## Ru2O2(SO4) (space group P2/c)
r2SCAN+rVV10 results
unit cell volume: 229.7 Å³
number of atoms in the cell: 18

## tetragonal HfNbO4 (space group No. 123)
MACE-MPA-0 (machine-learned potential) results
unit cell volume (Z = 1): 64.65 Å³

## monoclinic Tl2Ti4O9 (space group No. 12)
r2SCAN results
unit cell volume: 840.0 Å³
number of atoms in the cell: 60

## hexagonal WSTe (space group No. 186)
r2SCAN+rVV10 results
unit cell volume: 128.7 Å³
number of formula units Z: 2

## MgSe2 (space group Pnnm)
LDA results
unit cell volume: 132.8 Å³
number of atoms in the cell: 6

## cubic AgAu7 (space group No. 225)
r2SCAN results
unit cell volume (32 atoms): 561.9 Å³

## Y4Hf3Si3O18 (space group Cm)
MACE-MPA-0 (machine-learned potential) results
unit cell volume (56 atoms): 695.4 Å³
volume per atom: 12.42 Å³

## tetragonal RbMg2AsS (space group No. 119)
optB88-vdW results
unit cell volume (Z = 2): 311.5 Å³
volume per atom: 31.15 Å³

## rhombohedral CsAlC2S6 (space group No. 148)
HSE06 results
unit cell volume (hexagonal axes, Z = 3): 734.9 Å³

## tetragonal Be5GeO4N2 (space group No. 115)
r2SCAN results
unit cell volume (12 atoms): 91.92 Å³

## tetragonal ScGaAlN3 (space group No. 107)
SCAN results
unit cell volume (Z = 2): 117.5 Å³
volume per atom: 9.790 Å³

## rhombohedral SrCaMgN6C6O6 (space group No. 146)
r2SCAN+D3(BJ)-ATM results
unit cell volume (hexagonal axes): 642.4 Å³
number of formula units Z: 3

## rhombohedral AuAlTe2 (space group No. 160)
SevenNet-0 (machine-learned potential) results
unit cell volume (hexagonal axes, Z = 3): 375.3 Å³
volume per atom: 31.28 Å³

## CsRbBr2I4 (space group R-3m)
PET-MAD-S 1.6 (machine-learned potential) results
unit cell volume (hexagonal axes): 1073 Å³
number of formula units Z: 3

## orthorhombic V3Mn4Si (space group No. 47)
MACE-MPA-0 (machine-learned potential) results
unit cell volume (Z = 1): 93.93 Å³
volume per atom: 11.74 Å³

## triclinic Hf2Ta2O9 (space group No. 2)
r2SCAN results
unit cell volume (26 atoms): 267.0 Å³